Ga2TeS (P6_3mc, hexagonal) was studied in r2SCAN+D3(BJ), where its cell volume equals 206.7 Å³, its number of formula units Z equals 2 and its volume per atom equals 25.84 Å³.
NaLiHSiB3O8 (P21/c) was studied in PBE0, where its volume of the conventional unit cell equals 598.2 Å³ and its number of atoms in the cell equals 60.
Zr4N3 (R-3m) was studied in r2SCAN meta-GGA, where its conventional cell volume (hexagonal axes, Z = 3) equals 291.5 Å³.
Within MACE-MPA-0 (machine-learned potential), copper dioxide (CuO2) (Fd-3m, cubic) is found to have a volume of the conventional unit cell (48 atoms) of 557.7 Å³ and a volume per atom of 11.62 Å³.